Computed values

Calculations on Pm-3m KNiF3(100) on Fm-3m Ba2MgWO6(100) with r²SCAN+rVV10 yield a work of separation of 2.40 J/m², a shortest distance across of 1.91 Å and an interface dipole of 1.53 eV.

With HSE06, we obtain for chalcopyrite InAlAs₂ a theoretical band gap of 1.57 eV.

With r²SCAN with spin–orbit coupling, we obtain for CB electrons in GaPO₄ (C222₁, orthorhombic) a Seebeck coefficient at 300 K (doping 1e+18 per cm³) of -411 μV/K, a Seebeck coefficient at 300 K (doping 1e+19 per cm³) of -220 μV/K and a Seebeck coefficient at 300 K (doping 1e+20 per cm³) of -72 μV/K.

With r2SCAN, we obtain for Ca₃MgAg₄ (P4/mmm, tetragonal) a permittivity at 633 nm (ε1) of -13 and a permittivity at 633 nm (ε2) of 6.5.

Calculations on the Ba₀.₅Sr₀.₅Sn₀.₂₅Ti₀.₇₅O₃/lead titanate heterojunction, strained to PbTiO₃ (001) with a dielectric-dependent hybrid with spin–orbit coupling yield a hole barrier from the first layer into the second of -1.078 eV, a theoretical first layer's gap of 3.632 eV and a theoretical second layer's gap of 2.467 eV.

Calculations on Tl2MnSnCl6 (R-3) with LDA (remark: not the ground state) yield a theoretical band gap of 1.26 eV.

Calculations on CrNiP (P-62m) with r2SCAN yield a unscreened plasma energy of free electrons of 1.87 eV, a lowest plasmon of 21.96 eV, a sunlight absorbed by an opaque piece of 49 %, a daylight through a 10 nm film of 27 %, a width of hyperbolic range of 0.00 eV and a mean interband ε2 from 800 to 2500 nm of 30.

Calculations on Y2O3 (Pbcn) (at 5 GPa) with PBEsol yield a theoretical band gap of 4.33 eV. Measurements on Y2O3 (Ia-3) at ambient pressure find a band gap of 5.6 eV (approximate).